DFT results

Formula & Space group & System & Method & Remark & Result \\
\hline
TiCaGe$_{3}$ & P6$_{3}$/mmc, #194 & - & r2SCAN meta-GGA & metallic, and in good metals electrons carry most of the heat & Pugh ratio (K/G) 1.91; longitudinal acoustic velocity 5.24 km/s; v$_{t}$ 2.91 km/s; mean sound speed 3.24 km/s; Debye temperature 356 K; κ$_{L}$,min 0.84 W/(m·K) \\
In$_{2}$Rh$_{3}$Mn & P$\bar{3}$m1, #164 & - & r2SCAN meta-GGA & - & manganese site moment 4.10 μB \\
SnAg$_{2}$SrSe$_{2}$S$_{2}$ & C2, #5 & - & r2SCAN + SOC & The undoped crystal's own electrons and holes change the coefficient by 10 μV/K or more up to 10¹⁸ per cm³ at 600 K and up to 10¹⁹ at 900 K, and the second set's often at heavier doping and lower temperature too. Those values hang on the gap, and on giving electrons and holes the same relaxation time. r2SCAN usually makes a gap too narrow. HSE06 gives these bands a gap of 0.83 eV & intrinsic carrier concentration at room temperature 4.5e+15 per cm³; intrinsic carrier concentration at 600 K 4.7e+17 per cm³; intrinsic carrier concentration at 900 K 3.1e+18 per cm³ \\
ScBaAsH$_{2}$ & Cmcm, #63 & - & HSE06 hybrid DFT & - & calculated band-gap energy 0.47 eV \\
ZnPd$_{2}$Fe & P4/mmm, #123 & - & r2SCAN meta-GGA & - & R(450 nm) 57 %; R(550 nm) 53 %; R(633 nm) 57 %; R(650 nm) 58 % \\
Sn$_{2}$CuAs$_{3}$ & Cc, #9 & temp. 300 K & r2SCAN+rVV10 & metallic, and in good metals electrons carry most of the heat; the lattice part leaves out scattering by electrons, so may be too high & lattice thermal conductivity (κ$_{l}$) along [100] 12 W/(m·K); κ$_{L}$ along b 11 W/(m·K); c-axis phonon thermal conductivity k$_{ph}$ 12 W/(m·K) \\
olivine-type MgCaGeO$_{4}$ & - & - & r2SCAN meta-GGA & - & density 3.73 g/cm^3; formation energy with respect to competing phases 0 meV per atom; atomization energy per atom 5.40 eV/atom \\
FeP$_{2}$ (010)/BaSiN$_{2}$ (010) interface & - & - & r2SCAN+rVV10 & - & W$_{sep}$ 0.725 J m⁻²; minimum distance across the interface d$_{min}$ 3.33 angstrom; dipole potential step across the interface 3.46 eV \\
Ni$_{6}$MnNb & P4/mmm, #123 & - & r2SCAN meta-GGA & - & unscreened Drude plasma frequency ħω_p 3.16 eV; minimum unscreened plasma energy over polarizations 2.52 eV; lowest-energy plasmon 12.70 eV; solar absorptance at zero transmittance 36 %; fraction of daylight transmitted by a 10-nm-thick film 11 %; hyperbolic window width 0.00 eV \\
wurtzite GaP & P63mc & P on Ga's site, in the growth that favours it most & r2SCAN with HSE06 band edges & - & midgap formation energy 1.94 eV \\
In$_{8}$ZnCa$_{2}$ & P4/mmm, #123 & - & r2SCAN meta-GGA & - & EFG V$_{zz}$ (Ca) -0.07 ×10²¹ V/m²; Ca quadrupolar asymmetry parameter η$_{Q}$ 0.00; magnitude of the Ca quadrupole coupling constant 0.071 MHz; highest Ca NQR frequency 0.015 MHz \\
K2PaCl4F2 & C2/m & - & r2SCAN+rVV10 & - & electron effective mass 8.80 m_0 \\
Ho2Mg & I4/mmm & - & r2SCAN+rVV10 & - & modulus of rigidity 24 GPa; E 61 GPa \\
Zn$_{16}$MgCa$_{2}$ & R3m, #160 & - & r2SCAN meta-GGA & - & C$_{11}$ 141 GPa; C$_{12}$ 44.9 GPa; C$_{13}$ 41.4 GPa; C$_{33}$ 149 GPa; C$_{44}$ 38.8 GPa; C$_{14}$ -3.6 GPa \\
Y$_{4}$C$_{7}$ & P2$_{1}$/c, #14 & temp. 300 K & r2SCAN meta-GGA & - & upper cut-off frequency enclosing 50% of the integrated spectral thermal conductivity κ(ω) for 100 nm grains 88 1/cm; upper cut-off frequency enclosing 90% of the integrated spectral thermal conductivity κ(ω) for 100 nm grains 211 1/cm \\
YSrTe$_{2}$ & R$\bar{3}$m, #166 & - & r2SCAN+rVV10 & - & EFG V$_{zz}$ (Sr) -0.52 ×10²¹ V/m²; Sr quadrupolar asymmetry parameter η$_{Q}$ 0.00; magnitude of the Sr quadrupole coupling constant 3.84 MHz; highest Sr NQR frequency 0.640 MHz; EFG V$_{zz}$ (Y) -0.33 ×10²¹ V/m²; Y quadrupolar asymmetry parameter η$_{Q}$ 0.00 \\
Ta7Nb2 & P-3m1 & - & r2SCAN meta-GGA & - & Fermi-level density of states 1.23 per eV per atom \\
Ca5Cu2Au & I4/mcm & - & r2SCAN meta-GGA & - & density of states at the Fermi level with spin-orbit coupling 0.57 per eV per atom \\
Nb$_{3}$Te$_{4}$ (10$\bar{1}$0)/WSi$_{2}$ (001) interface & - & - & r2SCAN+rVV10 & - & W$_{sep}$ 1.68 J m⁻²; minimum distance across the interface d$_{min}$ 2.45 angstrom; junction contact potential -1.00 eV \\
HfZrPt2Cu2In2 & P-4m2 & - & r2SCAN meta-GGA & - & density of states at the Fermi level with spin-orbit coupling 0.34 per eV per atom \\
Fe$_{3}$V$_{2}$WP$_{6}$O$_{24}$ & R3, #146 & - & r2SCAN+U & - & EFG V$_{zz}$ (W) -34.0 ×10²¹ V/m²; W quadrupolar asymmetry parameter η$_{Q}$ 0.00 \\
Ca2CuO4 & I4/mmm & on the lattice of Sr2CuO4 & TM & - & calculated band-gap energy 0.00 eV \\
Mg4Cd4Zn7GeSe16 & I-4 & - & HSEsol & - & calculated band gap including spin-orbit coupling 0.88 eV; density 4.85 g/cm^3; formation energy with respect to competing phases 56 meV per atom \\
NaMgPO4 & Pnma & - & HSE06 hybrid DFT & - & calculated band-gap energy 6.91 eV \\
AgBi$_{6}$O$_{20}$As$_{4}$ & P$\bar{1}$, #2 & - & HSE06 hybrid DFT & - & maximum absolute site-projected moment within Ag spheres 0.52 μB \\
Au$_{3}$Rb$_{5}$Cs$_{2}$O$_{2}$ & I4/mmm, #139 & - & r2SCAN meta-GGA & - & average Cs Bader charge 0.76 e; average Rb Bader charge 0.78 e; average Au Bader charge -0.82 e; average O Bader charge -1.47 e \\
ordered MgS$_{0.8}$Te$_{0.2}$ & I$\bar{4}$m2, #119 & -2% equibiaxial strain in (001) & r2SCAN+D3(BJ)-ATM & - & energy difference ΔE with respect to the unstrained lattice 2.962 meV per atom; avg. in-plane stress (+ = tension) -1.009 GPa \\
ordered Ta$_{0.5}$Nb$_{0.5}$Al & P4/mmm, #123 & - & r2SCAN meta-GGA & - & hyperbolic window width 0.00 eV; mean ε2 over 800–2500 nm (interband only, no Drude term) 46 \\
TaInSr$_{2}$O$_{6}$ & C2/m, #12 & tantalum-on-indium antisite defect (Ta$_{In}$) & r2SCAN with HSE06 band edges & - & number of unpaired electrons in the +2 charge state 0.00; number of unpaired electrons in the +1 charge state 1; number of unpaired electrons in the 0 charge state 2; number of unpaired electrons in the -1 charge state 3; number of unpaired electrons in the -2 charge state 0.00 \\
TlCuVCl5 & C2/c & - & r2SCAN+U+rVV10 & - & magnetisation μ$_{0M}$ 0.12 T \\
Zn$_{0.3125}$Cd$_{0.6875}$Se/Zn$_{0.1875}$Cd$_{0.3125}$Mg$_{0.5}$Se interface on Zn$_{0.375}$Cd$_{0.625}$Se(001) & - & - & HSE06 + SOC & - & CBM of the second layer relative to the first layer 0.529 eV; VBM of the first layer relative to the second layer 0.411 eV; calculated band gap E$_{g}$ of the first layer 1.57 eV; calculated band gap E$_{g}$ of the second layer 2.51 eV \\
Dy2ZrS5 & Pnma & temperature: 300, mass of: Zr, mass: 178.5 & Boltzmann equation in r2SCAN, with Zr's mass set to 178.5 & - & directionally averaged κ$_{L}$ at room temperature from the r2SCAN phonon BTE with one element's mass altered 3.10 W/(m·K); largest eigenvalue of κ$_{lat}$ (r2SCAN, phonon BTE, T = 300 K, one element's mass altered) 3.39 W/(m·K); r2SCAN BTE phonon thermal conductivity κ$_{ph}$ in the direction of poorest heat conduction at room temperature, with one element assigned a different mass 2.53 W/(m·K); κ$_{lat}$ anisotropy ratio (max/min) at room temperature from the r2SCAN phonon BTE with mass substitution on a single element 1.34; κ$_{lat}$ (avg., isotopically pure, 300 K, r2SCAN-BTE, mass of one element modified) 3.13 W/(m·K); r²SCAN BTE mode-averaged phonon linewidth normalized by frequency at room temperature with mass substitution on one element 1.91 % \\